Q: What does LDA give for CoAgAl2 (space group P4mm) (remark: another spin order may be lower)?
A: The magnetic moment is 0.56 μB/formula unit.

Task: estimate the r²SCAN result for Al2 Eu3 O12 Si3 (space group Ia-3d, No. 230) (remark: the magnetic order is undecided).
Answer: net moment per formula unit 21.0 μB

Q: What does r²SCAN give for cadmium pyrophosphate (space group P-1, No. 2)?
A: The total magnetic moment per formula unit is 0.00 μB.

Task: estimate the r²SCAN+rVV10 result for Ba1 Ga2 S2 Se2 (space group Cccm, No. 66).
Answer: magnetic moment per formula unit 0.00 μB

Task: estimate the r²SCAN result for Fe7 Mn2 Si3 (space group P3m1, No. 156) (remark: the magnetic order is undecided).
Answer: total magnetic moment per formula unit 13.36 Bohr magnetons

Q: What does PBE0 give for CaFe2O4-type calcium gallate?
A: The net moment is 0.00 μB/formula unit.

Task: estimate the r²SCAN+rVV10 result for LiGeSi2As3 (space group Pnma).
Answer: total magnetic moment per formula unit 0.00 μB

Task: estimate the PBEsol result for Ru1 Te1 Ti1 (space group F-43m, No. 216).
Answer: total magnetic moment per formula unit 0.00 μB

Q: What does r²SCAN give for N1 Sc3 (space group P6_322, No. 182)?
A: The total magnetic moment per formula unit is 2.1 μB.

Task: estimate the r²SCAN+rVV10 result for Ba1 Mg1 P2 Sr1 (space group Cmc2_1, No. 36).
Answer: total magnetic moment per formula unit 0.00 μB

Q: What does r²SCAN give for Ir3 Si5 (space group P2_1/c, No. 14)?
A: The magnetic moment per formula unit is 0.00 μB.

Task: estimate the r²SCAN+rVV10 result for Cu1 Fr1 Pu1 Te3 (space group Cmcm, No. 63).
Answer: net moment 0.00 μB/formula unit

Q: What does r²SCAN give for Ba2 O6 Ti1 Zr1 (space group Fm-3m, No. 225)?
A: The total magnetic moment is 0.00 μB/formula unit.

Task: estimate the r²SCAN result for Fe3 Mo2 O11 Tl2 (space group C2, No. 5).
Answer: total spin moment per formula unit 4.00 μB

Q: What does r²SCAN give for Ba1 Pb1 S3 (space group Pnma, No. 62)?
A: The total magnetic moment is 0.00 μB per formula unit.

Q: What does r²SCAN give for CoPtO2 (space group R-3m)?
A: The magnetic moment is 0.00 μB per formula unit.

Task: estimate the PBE result for F13 Hf2 Na5 (space group C2/m, No. 12).
Answer: net magnetic moment 0.00 μB per formula unit

Q: What does r²SCAN give for wurtzite BeS (space group P63mc)?
A: The total magnetic moment is 0.00 μB per formula unit.

Q: What does r²SCAN give for Co1 Li1 N1 (space group Pnma, No. 62)?
A: The net moment per formula unit is 0.00 μB.

Task: estimate the r²SCANh result for Ca15Zn4BeO20 (space group P1).
Answer: net magnetic moment 0.00 μB per formula unit

Q: What does AM05+U give for Gd4 P1 Sn1 Te2 (space group P2/m, No. 10) (remark: another spin order may be lower)?
A: The net moment per formula unit is 28.39 μB.

Q: What does HSE06 give for Bi1 Cu3 Se4 (space group Cm, No. 8)?
A: The total magnetic moment per formula unit is 0.00 Bohr magnetons.

Q: What does HSE06 give for cubic strontium stannate?
A: The magnetic moment is 0.00 μB/formula unit.

Task: estimate the LDA (VWN) result for Fe1 Mn1 Ni1 Pt1 (space group Pmmm, No. 47) (remark: another spin order may be lower).
Answer: total magnetic moment 6.87 μB per formula unit